Calculated properties

Crystal	Symmetry	Theory	Result
AlInN2	P3m1	MACE-MPA-0+D3(BJ) (machine-learned potential)	unit cell volume 51.47 Å³; number of atoms in the cell 4; volume per atom 12.87 Å³
Al5P4As	Imm2	PET-OMat-S+D3(BJ) (machine-learned potential)	unit-cell volume 414.5 Å³; number of formula units Z 2
AuCu3-type YTl3	Pm-3m	r2SCAN+rVV10	cell volume 104.2 Å³; number of atoms in the cell 4; volume per atom 26.05 Å³
NaInO2	R-3m	LDA	unit cell volume (hexagonal axes) 142.9 Å³; number of formula units Z 3; volume per atom 11.90 Å³